Task: estimate the r²SCAN result for CaZn13 (Fm-3c, No. 226).
Answer: ε′(633 nm) -7.5 and imaginary part of the dielectric constant at a wavelength of 633 nm 48

Task: estimate the r²SCAN result for Y3ZnN (Pnma, No. 62).
Answer: ε′(633 nm) 4.1 and imaginary part of the dielectric constant at a wavelength of 633 nm 14

Q: What does r²SCAN give for PdAgAu2 (P4/mmm)?
A: The ε′(633 nm) is -9.0 and the imaginary part of the dielectric constant at a wavelength of 633 nm is 13.

Q: What does r²SCAN give for Y6P2TeS3 (C2/m, No. 12)?
A: The ε′(633 nm) is -0.95 and the imaginary part of the dielectric constant at a wavelength of 633 nm is 2.9.

Task: estimate the r²SCAN result for Mg4Au3Bi (R-3m, No. 166).
Answer: ε′(633 nm) -20 and imaginary part of the dielectric constant at a wavelength of 633 nm 17

Q: What does r²SCAN give for Ba2AgGa2 (C2/m, No. 12)?
A: The ε′(633 nm) is -4.7 and the imaginary part of the dielectric constant at a wavelength of 633 nm is 13.

Task: estimate the r²SCAN result for YNi4Ge2 (P42/mnm, No. 136).
Answer: ε′(633 nm) -5.8 and imaginary part of the dielectric constant at a wavelength of 633 nm 18

Task: estimate the r²SCAN result for BaRh2Sn (Pmmn, No. 59).
Answer: ε′(633 nm) 1.3 and imaginary part of the dielectric constant at a wavelength of 633 nm 15